Ni4Zn intermetallic [I4/m]; DFT (r2SCAN); mean interband ε2 from 800 to 2500 nm 47
Tl contact on CdS(10-10); r2SCAN with HSE06 band edges (remark: this method failed a lab check: a barrier's change between two contacts on one III–V crystal; this method failed a lab check: a barrier's change between two nitrides or other such compounds on Si or Ge); electron barrier 0.60 eV; hole barrier 1.56 eV
Sc2HfSb3 [I4/mmm]; r2SCAN+rVV10; interband ε2 (3 eV) 15; interband ε2 (5 eV) 8.5
C8H8N2 [P212121]; r2SCAN+rVV10; hole mass (along a) 5.7 m_e; hole mass (along c) 6.9 m_e; hole mass (along b) 9.2 m_e
Li2ScF5 (lithium scandium fluoride) [Immm], 6 GPa; hybrid DFT (HSE06); calculated smallest direct gap 8.671 eV
FeOSe [P21/c]; hybrid DFT (HSE06); electronic permittivity 8.41; refractive index 2.90; birefringence 0.489; reflectance below the gap 0.237; electronic polarisability 7.25 Å³ per formula unit
C34H32N2S2 [P-1]; r2SCAN with spin–orbit coupling; valence spin splitting 0.00 meV; valence spin splitting coefficient α 0.00 eV Å; conduction spin splitting 0.00 meV; conduction spin splitting coefficient α 0.00 eV Å
CoCuAl3 intermetallic [I4mm]; DFT (r2SCAN) (remark: doubtful: a missing or small moment may come from starting with too little spin, or none); volume 13 Å³/atom
Sc3InO (scandium indium oxide) [Pm-3m]; DFT (PBEsol); volume 17 Å³/atom
HfO2-Nb2O5 glass (molar ratio 87:13); r2SCAN+rVV10 (remark: a learned potential made the glass); density 8.178 g/cm³; Young's modulus 129.428 GPa; mean coordination of the cations 6.372; mean bond length 2.080 Å; formation energy -3.496 eV/atom
Y5PtIn4 [P4/mmm]; DFT (r2SCAN); bulk modulus 68 GPa
CaSe2O5 [Pbcn]; DFT (r2SCAN); electrons per atom (filled shells, Se 4p) 2.1; band centre from the valence band top (filled shells, Se 4p) -4.62 eV; electrons per atom (filled shells, O 2p) 4.9; band centre from the valence band top (filled shells, O 2p) -2.47 eV